Calculated properties

Task: estimate the r2SCAN meta-GGA result for Mg₂TaIr₃ (Cmmm).
Answer: states at Fermi level with spin-orbit coupling 0.17 per eV per atom and cohesive energy with spin-orbit coupling 5.65 eV/atom

Task: estimate the r2SCAN meta-GGA result for Hf₂Ru₆C (Fm3̄m).
Answer: states at Fermi level with spin-orbit coupling 0.74 per eV per atom and cohesive energy with spin-orbit coupling 6.62 eV/atom

Q: What does r2SCAN meta-GGA give for BaMgPtAl (R3m)?
A: The states at Fermi level with spin-orbit coupling is 0.49 per eV per atom.

Task: estimate the r2SCAN meta-GGA result for Ba₁₆Pt₃Au₅ (Cm).
Answer: states at Fermi level with spin-orbit coupling 0.54 per eV per atom

Task: estimate the r2SCAN meta-GGA result for Sr₂Au₃Zn₅ (Ibam).
Answer: states at Fermi level with spin-orbit coupling 0.43 per eV per atom

Task: estimate the r2SCAN meta-GGA result for Tl₃AcOs₂O₉ (P3̄m1).
Answer: states at Fermi level with spin-orbit coupling 0.39 per eV per atom

Task: estimate the r2SCAN meta-GGA result for Pt₇InSb₂ (I4/mmm).
Answer: states at Fermi level with spin-orbit coupling 0.32 per eV per atom

Q: What does r2SCAN meta-GGA give for Y₃Mg₂RhPt₂Zn (Amm2)?
A: The states at Fermi level with spin-orbit coupling is 0.56 per eV per atom and the cohesive energy with spin-orbit coupling is 4.53 eV/atom.

Task: estimate the r2SCAN+U result for K₃FeTe₂O₉ (P3̄m1).
Answer: states at Fermi level with spin-orbit coupling 0.03 per eV per atom

Task: estimate the r2SCAN+rVV10 result for Cs₄La₃PaSe₈ (R3̄m).
Answer: states at Fermi level with spin-orbit coupling 0.44 per eV per atom

Q: What does r2SCAN meta-GGA give for Ti₄CuSnN₂ (P6̄m2)?
A: The states at Fermi level with spin-orbit coupling is 0.35 per eV per atom.

Q: What does r2SCAN+rVV10 give for SbTeSe (C2/m)?
A: The states at Fermi level with spin-orbit coupling is 0.02 per eV per atom.

Task: estimate the r2SCAN meta-GGA result for Sr₃Rh₃Sn (Cmcm).
Answer: states at Fermi level with spin-orbit coupling 0.56 per eV per atom

Task: estimate the r2SCAN meta-GGA result for TlMnSeF₂ (P4/mmm).
Answer: states at Fermi level with spin-orbit coupling 0.21 per eV per atom

Task: estimate the r2SCAN meta-GGA result for SrNi₂Pt (R3̄m).
Answer: states at Fermi level with spin-orbit coupling 0.62 per eV per atom

Task: estimate the r2SCAN meta-GGA result for NbFeIr (Imma).
Answer: states at Fermi level with spin-orbit coupling 0.85 per eV per atom and cohesive energy with spin-orbit coupling 6.12 eV/atom

Task: estimate the r2SCAN meta-GGA result for Hf3AlB4 (Pmmm).
Answer: states at Fermi level with spin-orbit coupling 0.26 per eV per atom and cohesive energy with spin-orbit coupling 6.65 eV/atom

Task: estimate the r2SCAN meta-GGA result for ordered Hf₁.₅Zr₀.₅Al (Fmm2).
Answer: states at Fermi level with spin-orbit coupling 0.90 per eV per atom and cohesive energy with spin-orbit coupling 5.46 eV/atom

Q: What does r2SCAN meta-GGA give for HfPt₄Zn₂Ga (P4/mmm)?
A: The states at Fermi level with spin-orbit coupling is 0.25 per eV per atom.

Q: What does r2SCAN meta-GGA give for ErCuSb₂ (P4/nmm)?
A: The states at Fermi level with spin-orbit coupling is 0.31 per eV per atom.

Task: estimate the r2SCAN meta-GGA result for YAuGa₅ (P4/mmm).
Answer: states at Fermi level with spin-orbit coupling 0.32 per eV per atom

Task: estimate the r2SCAN meta-GGA result for Ni₅Ir₂GaSi₂ (P4/mbm).
Answer: states at Fermi level with spin-orbit coupling 0.73 per eV per atom

Q: What does r2SCAN+rVV10 give for AuSb3Se3 (P21/m)?
A: The states at Fermi level with spin-orbit coupling is 0.32 per eV per atom.

Q: What does r2SCAN meta-GGA give for CoSnSb (F4̄3m)?
A: The states at Fermi level with spin-orbit coupling is 0.50 per eV per atom.

Task: estimate the r2SCAN meta-GGA result for La3Ir4Al7 (C2/m).
Answer: states at Fermi level with spin-orbit coupling 0.51 per eV per atom and cohesive energy with spin-orbit coupling 5.26 eV/atom

Task: estimate the r2SCAN meta-GGA result for Fe2CoSnC (Cmmm).
Answer: states at Fermi level with spin-orbit coupling 0.42 per eV per atom

Q: What does r2SCAN+rVV10 give for Ba₆As₂NTe (P2₁/c)?
A: The states at Fermi level with spin-orbit coupling is 0.23 per eV per atom.

Q: What does r2SCAN meta-GGA give for MgPdSn₄ (I4/mcm)?
A: The states at Fermi level with spin-orbit coupling is 0.39 per eV per atom.

Q: What does r2SCAN meta-GGA give for Ag₃In₂Sn₂ (C2/m)?
A: The states at Fermi level with spin-orbit coupling is 0.32 per eV per atom.

Q: What does r2SCAN meta-GGA give for TiTa₃Nb₃ (P2₁/m)?
A: The states at Fermi level with spin-orbit coupling is 1.45 per eV per atom and the cohesive energy with spin-orbit coupling is 6.59 eV/atom.

Q: What does r2SCAN+rVV10 give for Ag₃Bi₂SnTe₆ (C2/m)?
A: The states at Fermi level with spin-orbit coupling is 0.20 per eV per atom.

Task: estimate the r2SCAN meta-GGA result for AcMnPtO6 (P312).
Answer: states at Fermi level with spin-orbit coupling 0.27 per eV per atom